Computed values

With GW (G0W0 from PBEsol), we obtain for SrBi2O6 in P-31m a computed band gap of 2.5 eV. When SrBi2O6 (P-31m) is measured, the optical gap is 1.93 eV (diffuse reflectance).
With G0W0 from r2SCAN, we obtain for Si2O3ClF in P3 (start: r²SCAN) a least direct gap by G0W0 from r2SCAN of 10.09 eV and an excess of the least direct gap over the band gap by G0W0 from r2SCAN of 0.07 eV.